Simulation summary

- orthorhombic ordered CsMg0.5Zn0.5AgS2 (C222, No. 21): hybrid DFT (HSE06) unit-cell parameter a 6.149 Å, lattice constant b 14.17 Å, unit-cell edge length c 6.361 Å, density 4.192 g/cm^3, avg. NN distance r_NN 2.630 Å
- tetragonal PbVO3: r2SCAN+U shear modulus 44.8 GPa, E 109 GPa, Poisson's ratio 0.22, density 7.42 g/cm^3, K 46.8 GPa, universal anisotropy index A^U 3.0
- orthorhombic GdCrS3 (Pnma, No. 62): DFT (r2SCAN) b-axis hole effective mass 0.35 mₑ, m*_h,a 0.50 mₑ, c-axis hole effective mass 2.7 mₑ
- orthorhombic zinc tantalate (Imm2, No. 44): DFT (r2SCAN) formation energy relative to the convex hull 47 meV atom⁻¹, atomization energy per atom 6.57 eV/atom, density 8.01 g/cm^3, spin-orbit-corrected formation energy per atom -2.743 eV/atom
- orthorhombic SrTlAlTeSe3 (Aem2, No. 39): DFT (r2SCAN) (remark: doubtful) low-frequency dielectric constant 14.6
- monoclinic FrAu2CuSe2 (C2/m, No. 12): DSH theoretical minimum direct band gap 3.358 eV
- amorphous As30Ge11Si11Te48: r2SCAN+rVV10 (remark: a learned potential made the glass; this method failed its lab check; its conductivities tend to be low) Allen-Feldman thermal conductivity at 100 K 0.119 W/(m K), Allen-Feldman thermal conductivity at 150 K 0.124 W/(m K), Allen-Feldman thermal conductivity at 200 K 0.126 W/(m K), Allen-Feldman thermal conductivity at 250 K 0.127 W/(m K), Allen-Feldman thermal conductivity at 400 K 0.129 W/(m K), Allen-Feldman thermal conductivity at 500 K 0.129 W/(m K)
- tetragonal Ca2AgZn (P4/mmm, No. 123): DFT (r2SCAN) mean net atomic charge of Ca from Bader analysis 1.31 e, mean net atomic charge of Ag from Bader analysis -1.39 e, mean net atomic charge of Zn from Bader analysis -1.24 e
- tetragonal TaTiRu3Co3 (P-4m2, No. 115): SevenNet-0 (machine-learned potential) G_Hill 38.04 GPa, isotropic Young's modulus in the Voigt–Reuss–Hill (VRH) scheme 107.8 GPa, elastic constant C11 243.0 GPa, elastic constant C12 214.2 GPa, elastic constant C13 193.3 GPa, elastic constant C33 261.1 GPa
- Sc5MgAg6 (Immm): DFT (r2SCAN) ε_2 at 0.5 eV excluding the intraband (Drude) term 68, ε_2 at 0.75 eV excluding the intraband (Drude) term 23, ε_2 at 1 eV excluding the intraband (Drude) term 14, ε_2 at 1.25 eV excluding the intraband (Drude) term 9.7, ε_2 at 1.5 eV excluding the intraband (Drude) term 7.5, ε_2 at 2 eV excluding the intraband (Drude) term 7.7
- orthorhombic Cs2CoSiO4 (Cmc2_1, No. 36): r2SCAN+U EFG V_zz (Co) 5.14 ×10²¹ V/m², electric field gradient asymmetry η at the cobalt nucleus 0.35, absolute value of eQV_zz/h at the cobalt nucleus 52.2 MHz, Co NQR frequency ν_NQR (highest line) 11.1 MHz, EFG V_zz (Si) 1.04 ×10²¹ V/m², electric field gradient asymmetry η at the silicon nucleus 0.39
- monoclinic SrTe2F10 (C2/c, No. 15): r2SCAN+rVV10 average atomic basin volume of strontium from Bader analysis 16.7 Å³, average atomic basin volume of tellurium from Bader analysis 14.8 Å³, average atomic basin volume of fluorine from Bader analysis 13.3 Å³
- LiTi2CoIr2Al2 (P-4m2): DFT (r2SCAN) first-neighbor distance r(Ti–Co) 2.60 Å, first-neighbor distance r(Ti–Ir) 2.60 Å, first-neighbor distance r(Co–Al) 2.61 Å, first-neighbor distance r(Ir–Al) 2.61 Å, first-neighbor distance r(Li–Al) 2.62 Å
- tetragonal Ta8Nb2CrMo (I4/mmm, No. 139): DFT (r2SCAN) D(E) averaged from about 0.4 eV below to about 0.4 eV above E_F 1.151 states/eV per atom
- tetragonal WCr2PtC (P4/mmm, No. 123), -0.5% biaxial strain in the (001) plane: DFT-LDA net magnetization 0.00 μB/atom
- HfRh4Zn2Al (P4/mmm): DFT (r2SCAN) plasma energy ħω_p along a 4.0 eV, ω_p (E ∥ c) 4.1 eV